With a learned potential, Reuss's bound at 300 K, on a structure that the potential relaxed and DFT didn't, we obtain for perovskite CaFeO3 (Pnma, No. 62) a Reuss-averaged bulk modulus BR at 300 K (ML potential) of 163.3 GPa.
With a learned potential, Reuss's bound at 300 K, on a structure that the potential relaxed and DFT didn't, we obtain for LiEr4Ge4 (Pnma) a Reuss-averaged bulk modulus BR at 300 K (ML potential) of 75.0 GPa.